compound & symmetry & method & remark & result \\
\hline
KNbO6U & Pnma, no. 62 & r2SCAN & - & unit cell volume (72 atoms) 1050 Å³ \\
Ba4Ge3O10 & C2/c, no. 15 & r2SCAN & - & unit cell volume 1153 Å³; number of formula units Z 4 \\
EuRhB & P4/nmm & r2SCAN & - & unit cell volume (Z = 2) 118.1 Å³; volume per atom 19.69 Å³ \\
LiMgNaS2 & P3m1, no. 156 & r2SCAN+D3(BJ) & - & unit cell volume 94.00 Å³; number of atoms in the cell 5 \\
AuBaF6H & P-1, no. 2 & r2SCAN & - & unit cell volume (Z = 1) 134.9 Å³ \\
AlGeTi3 & Pm-3m, no. 221 & WC & - & unit cell volume (5 atoms) 99.15 Å³ \\
Al5Mo & P6_322, no. 182 & HSE12s & - & unit cell volume 181.0 Å³; number of atoms in the cell 12 \\
Rb4HgSb2 & R-3m & PET-OMAD-S+D3(BJ) (machine-learned potential) & - & unit cell volume (hexagonal axes, Z = 3) 929.6 Å³ \\
C4Nb9Zr5 & P4mm, no. 99 & r2SCAN & - & unit cell volume (18 atoms) 293.4 Å³ \\
In2NTi6 & Fm-3m, no. 225 & HISS & - & unit cell volume 568.0 Å³; number of formula units Z 4; volume per atom 15.78 Å³ \\
Li8N6O20 & C2/c, no. 15 & r2SCAN+rVV10 & - & unit cell volume 1255 Å³; number of atoms in the cell 136 \\
GeNNa & P6_3mc, no. 186 & PBE & - & unit cell volume (6 atoms) 87.72 Å³ \\
rutile nickel difluoride & - & r2SCAN+U & - & unit cell volume 66.96 Å³; number of formula units Z 2; volume per atom 11.16 Å³ \\
Hg3GeF6 & R-3 & optB86b-vdW & - & unit cell volume (hexagonal axes) 513.6 Å³; number of formula units Z 3 \\
Al2CoNi & P4/mmm, no. 123 & MACE-MPA-0 (machine-learned potential) & - & unit cell volume 47.21 Å³; number of formula units Z 1; volume per atom 11.80 Å³ \\
ordered Sn0.625Si0.375 & Cm, no. 8 & WC & - & unit cell volume 468.8 Å³; number of atoms in the cell 16; volume per atom 29.30 Å³ \\
PTi6 & P-31m, no. 162 & MS0 & - & unit cell volume 124.4 Å³; number of atoms in the cell 7 \\
Sc2Co5IrB4 & Cmmm & PBEsol & - & unit cell volume (24 atoms) 250.2 Å³; volume per atom 10.42 Å³ \\
Cu5Zn6 & Immm, no. 71 & r2SCAN & - & unit cell volume 286.6 Å³; number of formula units Z 2 \\
BeCd4Se3Te2 & Imm2, no. 44 & PET-OMat-S (machine-learned potential) & - & unit cell volume 589.5 Å³; number of formula units Z 2 \\
BaHfO6PbSr & Pmm2, no. 25 & r2SCAN & doubtful & unit cell volume (Z = 1) 148.0 Å³; volume per atom 14.80 Å³ \\
Pt3Se4S4 & R3 & r2SCAN & - & unit cell volume (hexagonal axes, Z = 3) 657.1 Å³ \\
BaPdSb2 & Cmcm, no. 63 & r2SCAN+rVV10 & - & unit cell volume 447.8 Å³; number of atoms in the cell 16 \\
CaMgV4O10 & Amm2 & Hartree-Fock & - & unit cell volume (32 atoms) 435.9 Å³; volume per atom 13.62 Å³ \\
C8H8Br4 & P2_1/c, no. 14 & r2SCAN+D3(BJ) & - & unit cell volume (Z = 2) 525.1 Å³ \\
CCrMoN & P-3m1, no. 164 & r2SCAN & - & unit cell volume (8 atoms) 72.96 Å³ \\
Ga2LaPt2 & P4/nmm, no. 129 & r2SCAN & - & unit cell volume (Z = 2) 195.4 Å³ \\
AlAsO4 (aluminium arsenate) & Cmcm, no. 63 & r2SCAN & - & unit cell volume (Z = 4) 251.0 Å³; volume per atom 10.46 Å³ \\
Au5Si & P-62m & r2SCAN-L & - & unit cell volume 106.6 Å³; number of formula units Z 1; volume per atom 17.77 Å³ \\
Ca2SeH2 & P-3m1 & r2SCAN & - & unit cell volume 93.57 Å³; number of atoms in the cell 5 \\
AgAs2LiSr4Te2 & Pmmn, no. 59 & r2SCAN+rVV10 & - & unit cell volume (Z = 2) 579.2 Å³ \\
LaPd2Ge2 & I4/mmm & SevenNet-0 (machine-learned potential) & - & unit cell volume 198.7 Å³; number of formula units Z 2; volume per atom 19.87 Å³ \\